Computed values

Calculations on Rb7Ga(BF4)Br7 (R3m) with r2SCAN+rVV10 yield a cell volume (hexagonal axes, 60 atoms) of 1911 Å³. With r2SCAN+rVV10, we obtain for Tl2HgGeTe4 (I-42m) a cell volume (16 atoms) of 505.0 Å³. Calculations on Bi16Ti15SnO56 (P-1) with DFT (r2SCAN) yield a unit cell volume (Z = 1) of 1131 Å³. With DFT (PBEsol), we obtain for ScNi (Pm-3m) a cell volume (Z = 1) of 30.42 Å³. With PET-MAD-S 1.6 (machine-learned potential), we obtain for Ge2Sn5C (Amm2) a unit-cell volume (Z = 2) of 432.2 Å³. Calculations on Ba2CuSi (Amm2) with DFT (r2SCAN) yield a unit cell volume of 248.4 Å³ and a number of formula units Z of 2. With PBE+U, we obtain for Cs2RbMnO3 (P212121) a volume of the unit cell of 751.2 Å³ and a number of atoms in the cell of 28. With DFT (r2SCAN), we obtain for Li3TcO5 (P4/nmm) a unit cell volume of 199.3 Å³, a number of atoms in the cell of 18 and a volume per atom of 11.07 Å³. Calculations on LaAgO3 (P63cm) with r2SCAN+rVV10 yield a volume of the unit cell (30 atoms) of 456.6 Å³. Calculations on SnCd3Se2Te2 (P4mm) with rev-vdW-DF2 yield a cell volume V (8 atoms) of 212.9 Å³ and a volume per atom of 26.62 Å³. With PET-MAD-S 1.6 (machine-learned potential), we obtain for K4Cd4As2BiSb (I4mm) a cell volume of 722.4 Å³ and a number of formula units Z of 2. Calculations on CdMgTe2 (I-42d) with DFT (PBEsol) yield a unit cell volume of 537.8 Å³ and a number of formula units Z of 4. Calculations on Cs2ThSe3 (C2/m) with r2SCAN+rVV10 yield a volume of the unit cell (24 atoms) of 898.3 Å³. Calculations on CsNa2P (R3m) with DFT (r2SCAN) yield a cell volume V (hexagonal axes) of 419.1 Å³ and a number of atoms in the cell of 12. With DFT (r2SCAN), we obtain for AgCu5 (Cmmm) a volume of the conventional unit cell of 149.3 Å³, a number of formula units Z of 2 and a volume per atom of 12.44 Å³. With DFT (LDA), we obtain for Sc2Te3 (R-3c) a conventional cell volume (hexagonal axes, 30 atoms) of 842.8 Å³ and a volume per atom of 28.09 Å³.